Computed values

DFT (PBEsol) predicts that Ge incorporated on the Al sublattice (Ge_Al) in MnIr3Al2 in P-3m1, no. 164 (1 in every 12 substituted) has an energy of substitution of 1.56 eV. DFT (PBEsol) predicts that ordered Hf0.25Ti0.75N in Cmmm, no. 65 has an area-weighted mean surface energy from the Wulff construction of 1.519 J m-2, a flatness of the equilibrium crystal shape of 1, a particle elongation (Gibbs–Wulff construction) of 1.01, a sphericity of the equilibrium crystal shape of 0.81 and a formation energy at a particle size of 5 nm of -1.743 eV atom⁻¹. r2SCAN meta-GGA gives Sc3HfZr4 in Pmn21, no. 31 a bulk elastic modulus of 80 GPa. r2SCAN meta-GGA gives Zr6SnBi2 in P-62m, no. 189 a volume of 23.7 Å3/atom. r2SCAN meta-GGA predicts that MgZrAuIn in Pmmm, no. 47 has an average Bader volume of Mg of 6.4 Å³, an average Bader volume of Zr of 16.7 Å³, an average Bader volume of Au of 30.5 Å³ and an average Bader volume of In of 26.8 Å³. r²SCAN+rVV10 gives Ba2HgAsP in Cmc21, no. 36 an average QTAIM charge of Ba of 1.32 e, an average QTAIM charge of Hg of -0.12 e, an average QTAIM charge of As of -1.32 e and an average QTAIM charge of P of -1.20 e. r2SCAN meta-GGA gives K3Sr2IrO6 in C2/m, no. 12 an effective mass of electrons of 9.00 mₑ. r²SCAN+rVV10 gives a-Hf0.74Sr0.26O1.74 (remark: a learned potential made the glass; this method failed its lab check; its conductivities tend to be low) a harmonic Allen-Feldman heat conductivity at 300 K of 0.734 W/(m K) and a 300 K thermal diffusivity of 0.311 mm²/s.